Crystal  Space group  Case  Method  Remark  Result
Pt9ScZr2  P4/mmm, #123  -  r²SCAN  -  mean net atomic charge of Sc from Bader analysis 1.73 e; mean net atomic charge of Zr from Bader analysis 1.96 e; mean net atomic charge of Pt from Bader analysis -0.63 e
AgGa2Sr  Cmcm, #63  -  r²SCAN  -  Re εr at 633 nm wavelength -6.8; imaginary part of the dielectric function at 633 nm 18
Nb2Ta6Ti(11-20) surface  P-3m1, #164  6.9 Å thick  HSE  -  E_vac − EF 4.92 eV
B2Na2S5  Pnma, #62  -  r²SCAN  -  zz component of the Na electric-field-gradient tensor in its principal axis system 0.53 ×10²¹ V/m²; EFG asymmetry (Na) 0.83; magnitude of CQ(Na) 1.32 MHz; highest NQR transition frequency for Na 0.733 MHz
Rh5SiTi  P4/mmm, #123  -  r²SCAN  -  DOS at the Fermi level 0.69 per eV per atom
Al2Co2IrMn2Pt  P-4m2, #115  Fe substituting for Co (Fe_Co) (site 1 of 2), sublattice concentration 1/8  GGA-PBEsol  -  density of states within about 0.4 eV of the Fermi energy 0.462 states/eV per atom; spin polarisation in the vicinity of the Fermi level 71.64 %; total spin magnetic moment of the cell 35.03 μ_B; max. atomic spin moment ms 3.142 μ_B
BaCdLa2S5  I4/mcm, #140  -  PET-OMat-S (machine-learned potential)  -  G_Hill 17.65 GPa; Young's modulus E in the Hill approximation 47.56 GPa; C11 80.31 GPa; C12 38.67 GPa; C13 34.00 GPa; C33 94.80 GPa
CuSScSe  C2/m, #12  -  HSE  -  unit-cell parameter a 14.12 Å; unit-cell parameter b 3.788 Å; lattice parameter c 6.614 Å; calculated density 4.579 g cm⁻³; average nearest-neighbor distance 2.410 Å; ∠(a, c) of the conventional cell 115.9 °
GeO4Sr2  Fddd, #70  electrons  HSE06 + spin-orbit coupling  -  Seebeck coefficient (1e+18 cm⁻³ doping, 300 K) -377 uV/K; Seebeck coefficient (1e+19 cm⁻³ doping, 300 K) -189 uV/K; Seebeck coefficient (1e+20 cm⁻³ doping, 300 K) -57 uV/K
AgPdIrO6  P-31c  -  r²SCAN  -  total DOS at the Fermi energy calculated with SOC 0.28 per eV per atom
P2S6Sn  R3, #146  -  MS2  -  calculated lowest direct bandgap 1.87 eV
SrCa2(PO4)2  R-3m  -  HSE  -  calculated band gap 7.40 eV
Pt5SbSc  P4/mmm, #123  [100] axis strained by +3.6%, remaining dimensions unchanged  LAK  -  density of states within about 0.2 eV of the Fermi energy 0.166 states/eV per atom
ScMnF5  C2/c  In substituting for Mn, 1 in 4  TASK  -  total spin magnetic moment of the cell 16 μ_B; max. atomic spin moment ms 4.706 μ_B
P2Sc3(0 0 1) surface  Pnma, #62  a half-occupied layer of P termination above Sc, Sc, P, Sc, Sc, P, Sc, Sc and 2 P  r²SCAN  -  mean tensile surface stress (τ11 + τ22)/2 0.6 N/m
O5PSrV  C2/c, #15  -  r2SCAN+U  -  me* 4.10 mₑ
AgIn5Se4S4  P-42m  -  r2SCAN+rVV10  -  compression modulus 34 GPa
NSr  C2/m, #12  -  r2SCAN+rVV10  -  total magnetic moment per atom 0.00 μB/atom
AsCdGaS  R3m, #160  As on the S site (As_S), in the growth limit that most favours this defect  r2SCAN with HSE06 band edges  further charges may be stable  midgap formation energy 0.64 eV
CuAg3Hg2Si2S8  P1  at 0.5 GPa  AM05  -  hole conductivity effective mass (directional harmonic mean) 0.746 mₑ
AcGaZrO5  C2/c  -  r²SCAN  -  energy above the convex hull 20 meV/atom; cohesive energy 6.52 eV/atom; calculated density 6.70 g cm⁻³; DFT+SOC formation energy -3.239 eV/atom
O14S4Te  P21/c, #14  -  r2SCAN+rVV10  -  shear modulus of elasticity 16 GPa; E 38 GPa
Cu5Pd  C2/m, #12  -  r²SCAN  -  DOS at the Fermi level 0.30 per eV per atom
AlGaS2  Cm, #8  -  rVV10  -  hole conductivity effective mass (directional harmonic mean) 0.464 mₑ; G_Hill 19.64 GPa; Young's modulus E in the Hill approximation 49.62 GPa; Poisson's ratio νH in the Hill approximation 0.263
Ag7Au2Ga2  C2/m, #12  -  r²SCAN  -  unit-cell parameter a 5.712 Å; unit-cell parameter b 8.130 Å; lattice parameter c 8.275 Å; calculated density 11.16 g cm⁻³; average nearest-neighbor distance 2.686 Å; ∠(a, c) of the conventional cell 94.02 °
C2SSc6  P-31m, #162  -  r²SCAN  -  reflectance dip wavelength 510 nm; reflectance R(λ_dip) 27 %
In3IrZr12  P4/mmm, #123  -  r²SCAN  -  reflectivity (450 nm) 54 %; reflectivity (550 nm) 59 %; reflectivity (633 nm) 61 %; reflectivity (650 nm) 61 %
AsCuSSi  R3m, #160  -  r²SCAN  -  in-plane electron effective mass m*ab 0.23 mₑ; effective electron mass in the c direction 0.48 mₑ
AuIn4Y5  P4/mmm, #123  -  r²SCAN  -  ΔHf -0.67 eV/atom
C10H24Br3HgN  P-1, #2  -  r2SCAN+rVV10  -  number of electrons in occupied 2p states per C atom 3.1; carbon 2p band centre (filled states only, valence band top at zero) -4.55 eV; number of electrons in occupied 4p states per Br atom 5.6; bromine 4p band centre (filled states only, valence band top at zero) -0.98 eV
NbTe8W3  -  sheet  r²SCAN  -  average nearest-neighbor distance 2.738 Å; distance between the outermost atomic planes 3.725 Å; unit-cell parameter a 7.152 Å; W–neighbour distance averaged over the 6 closest atoms 2.741 Å; Nb–neighbour distance averaged over the 6 closest atoms 2.792 Å
AlFO3Te  P21/c, #14  -  r²SCAN  -  mean net atomic charge of Al from Bader analysis 2.61 e; mean net atomic charge of Te from Bader analysis 2.49 e; mean net atomic charge of O from Bader analysis -1.40 e; mean net atomic charge of F from Bader analysis -0.90 e